Calculations on Ti3SiC2(0001)/4H-SiC(0001) contact with Ga replacing Si at the interface (0.76×10¹⁴ atoms/cm²) with DFT (r2SCAN) (remark: the reference site may not be converged; an idealized interface; this method failed its lab check on Si and Ge) yield an interface segregation energy relative to bulk 4H-SiC of -0.46 eV and a segregation energy from bulk Ti3SiC2 of 1.02 eV. With DFT (r2SCAN), we obtain for ScSnF7 (space group P21) (remark: signs depend on the cell's orientation) a second-order non-linear optical coefficient d22 of -0.07 pm/V, a second-order non-linear optical coefficient d16 of -0.06 pm/V, a second-order non-linear optical coefficient d14 of -0.05 pm/V and a second-order non-linear optical coefficient d23 of -0.04 pm/V. Calculations on ScAu3(001) (space group Pmmn) (film 14.9 angstroms in thickness) with rSCAN yield a vacuum work function of 4.5 eV. With PBEsol+DMFT, we obtain for Ru4Ni5 (space group I4/mmm) (at the lattice parameters of Fe4Ni5) a largest long-lived d-shell local moment in the paramagnetic state of 0.177 Bohr magnetons, a maximum instantaneous local moment of a d shell of 1.560 Bohr magnetons and a quasiparticle mass enhancement of 1.428. With hybrid DFT (HSE06), we obtain for AlB2-type ZrB2 (ε_biax = +1% in the (10-10) plane) a lowest zone-centre optic mode frequency (negative when imaginary) of 452.3 cm^-1. With DFT (r2SCAN), we obtain for ThAu (space group Cmcm) a worst-axis resistivity scaling figure of merit ρ_0 × λ of 24.7 ×10⁻¹⁶ Ω m² and a spin polarization of the current of -8 %. Calculations on PtSn4 (space group Ccce) (+1% uniaxial strain along [100], other dimensions held) with hybrid DFT (HSE06) yield an average DOS within approximately ±0.2 eV of the Fermi level of 0.237 states/eV per atom, an elastic strain energy of 1.045 meV atom⁻¹ and a stress along the uniaxial loading direction (positive for tension) of 1.428 GPa. Calculations on ZrFePd2 (space group I4/mmm) with hybrid DFT (HSE06) yield a magnetic moment of 0.8 Bohr magnetons per atom. With r2SCAN+SOC, we obtain for electron transport in orthorhombic SrZrO3 (space group Pnma) a maximum PF/τ at 300 K with a Seebeck coefficient of at least 100 μV/K in magnitude of 13 ×10¹⁰ W/(m K² s). With DFT (r2SCAN), we obtain for ZrTi12Sn3 (space group Pmmm) a density of states at the Fermi level with spin-orbit coupling of 0.98 per eV per atom. Calculations on NaMnAlF6 (space group P-31c) with r2SCAN+U yield an average net Bader charge per Na atom of 0.90 e, an average net Bader charge per Mn atom of 1.69 e, an average net Bader charge per Al atom of 2.64 e and an average net Bader charge per F atom of -0.87 e. With DFT (PBEsol), we obtain for YNbN2(100) (space group Pnma) (film 14.0 angstroms in thickness) an average DOS within approximately ±0.2 eV of the Fermi level of 0.364 states/eV per atom. Calculations on V2W3Mo4 (space group P-3m1) with DFT (r2SCAN) yield a colour parameter L* of 80, a colour parameter a* of 1, a CIELAB yellow-blue coordinate b* of 0.00 and a C* (CIELAB color) of 2. With DFT (r2SCAN), we obtain for BaMoN3 (space group C2/m) a calculated bandgap energy of 0.7 eV. Calculations on Sc4Ir3Al (space group P4/mmm) with DFT (r2SCAN) yield a reflectivity for light of wavelength 450 nm of 32 %, a reflectivity for light of wavelength 550 nm of 43 %, a reflectivity for light of wavelength 633 nm of 56 % and a reflectivity for light of wavelength 650 nm of 57 %. With hybrid DFT (HSE06), we obtain for V2InO6 (space group C2/m) (+1.5% biaxial strain in the (001) plane) a magnetic moment of 0.1 Bohr magnetons per atom.